First-principles data

Formula, Symmetry, Theory, Result
La3W2N7, I4/mmm, DFT (r2SCAN), unit cell volume (24 atoms) 329.3 Å³; volume per atom 13.72 Å³
Ni2VPb, Cmcm, DFT (r2SCAN), unit cell volume 520.0 Å³; number of atoms in the cell 32
CaNNi, "P4_2/mmc, tetragonal", optB86b-vdW, unit cell volume (6 atoms) 87.59 Å³; volume per atom 14.60 Å³
Ag3SBr, R3, DFT (r2SCAN), unit cell volume (hexagonal axes) 335.5 Å³; number of formula units Z 3
HfRu2Sb2, "I4/mmm, tetragonal", DFT-LDA, unit cell volume (10 atoms) 190.4 Å³; volume per atom 19.04 Å³
α-N, "Pa-3, cubic", r2SCAN+D3(BJ), unit cell volume (8 atoms) 157.9 Å³
MgGeF6, Fm-3m, DFT (r2SCAN), unit cell volume (Z = 4) 427.5 Å³
HfO2, "P4_2/nmc, tetragonal", SevenNet-0 (machine-learned potential), unit cell volume 67.67 Å³; number of atoms in the cell 6
Mn7Sb10O18Cl8, P-1, r2SCAN+U+rVV10, unit cell volume (Z = 1) 780.9 Å³
Ge4SiSn5, "Imm2, orthorhombic", vdW-DF-C09, unit cell volume 579.4 Å³; number of formula units Z 2
AgMo, "Cmme, orthorhombic", DFT (PBEsol), unit cell volume (Z = 4) 128.0 Å³
Ta3WAs4, Pm, DFT (r2SCAN), unit cell volume (8 atoms) 139.7 Å³; volume per atom 17.46 Å³
O6Si2Zr, "C222, orthorhombic", rigid-ion Morse (force field), unit cell volume (Z = 2) 319.3 Å³
CsTa14Nb4W16S4, P4/mmm, DFT (r2SCAN), unit cell volume (39 atoms) 704.7 Å³; volume per atom 18.07 Å³
Ti3NbCo2, P4/mmm, DFT (r2SCAN), unit cell volume 86.38 Å³; number of formula units Z 1
AsGe2Mg2P3, "C2, monoclinic", DFT (r2SCAN), unit cell volume 362.7 Å³; number of atoms in the cell 16
NaO5PTi, "C2/c, monoclinic", DFT (r2SCAN), unit cell volume 358.6 Å³; number of atoms in the cell 32
HfMg5, P2/m, SCAN+rVV10, unit cell volume 129.5 Å³; number of atoms in the cell 6; volume per atom 21.58 Å³
SeSrTeZn, "R3m, rhombohedral", MACE-MPA-0 (machine-learned potential), "unit cell volume (hexagonal axes, Z = 3) 335.2 Å³"
O4SiTi, "P-3m1, trigonal", DFT (PBE), unit cell volume (Z = 2) 247.0 Å³; volume per atom 20.58 Å³
V6CrOsRu4, Immm, DFT (r2SCAN), unit cell volume (Z = 2) 315.6 Å³
AuGeY, "Imm2, orthorhombic", DFT (r2SCAN), unit cell volume (12 atoms) 249.4 Å³
Al3OY6, "Cmc2_1, orthorhombic", DFT (r2SCAN), unit cell volume 1025 Å³; number of formula units Z 4
KLi2Mg2NaS8Si2, "Pca2_1, orthorhombic", r2SCAN+rVV10, unit cell volume 1372 Å³; number of formula units Z 4
CuGeIn2Sr, "I4mm, tetragonal", DFT (r2SCAN), unit cell volume 229.5 Å³; number of formula units Z 2
C2MnN2Pd, "R-3m, rhombohedral", DFT (r2SCAN), "unit cell volume (hexagonal axes, 18 atoms) 224.8 Å³; volume per atom 12.49 Å³"
HgSeTeZn, "R3m, rhombohedral", Stillinger-Weber (force field), unit cell volume (hexagonal axes) 338.5 Å³; number of formula units Z 3
InLiS2, "Pna2_1, orthorhombic", DFT-LDA, unit cell volume (Z = 4) 345.1 Å³
CaO4Sc2, "Pnma, orthorhombic", hybrid DFT (HSE06), unit cell volume (Z = 4) 328.4 Å³
CaIr2Ta2, "I4/mmm, tetragonal", DFT (r2SCAN), unit cell volume 205.3 Å³; number of atoms in the cell 10
Mg3Se2Te, "Imm2, orthorhombic", SevenNet-0 (machine-learned potential), unit cell volume 349.4 Å³; number of atoms in the cell 12
Al11La3, "Immm, orthorhombic", DFT (PBE), unit cell volume 592.2 Å³; number of atoms in the cell 28